With r²SCAN+rVV10, we obtain for Hg1 I2 Zn1 (space group Cmme) a cell volume of 587.0 Å³ and a number of formula units Z of 4.